1. ScZrRu (space group Ima2): r2SCAN average Sc Bader charge 1.39 e, average Zr Bader charge 0.85 e, average Ru Bader charge -2.24 e
2. VCr3Al (space group Cm): r2SCAN average V Bader charge 0.40 e, average Cr Bader charge -0.21 e, average Al Bader charge 0.23 e
3. C10H9Cl2HgN3 (space group P-1): r²SCAN+rVV10 average Hg Bader charge 0.94 e, average C Bader charge 0.30 e, average N Bader charge -1.32 e, average H Bader charge 0.13 e, average Cl Bader charge -0.60 e
4. Y2PdAg3 (space group Pmm2): r2SCAN average Y Bader charge 1.70 e, average Pd Bader charge -1.15 e, average Ag Bader charge -0.75 e